hybrid DFT (HSE06) predicts that the neutral Ar_i defect in CaMgCu (Pbcm) (24-atom cell) has a density of states within about 0.4 eV of the Fermi energy of 0.405 states/eV per atom. DFT (LDA) gives Pd3AuBi2Sb6 (R-3) a density of states within about 0.4 eV of the Fermi energy of 0.408 states/eV per atom. DFT (PBEsol) gives the neutral Vac_Ga defect in MgZn6Ga2 (Immm) (27-atom cell) a density of states within about 0.4 eV of the Fermi energy of 0.317 states/eV per atom. hybrid DFT (HSE06) predicts that ordered Zr0.5Ti1.5B (P1) (P1 order with 46% unlike pairs) has a density of states within about 0.4 eV of the Fermi energy of 0.473 states/eV per atom.